Calculated properties

Within PBEsol, with independent particles, TaRe2B (Cmcm) (gap: HSE06, wavelength: 365, period: 100, width: 30, height: 150) is found to have a film's refractive index n at 365 nm of 3.82 and a film's extinction coefficient k at 365 nm of 3.48.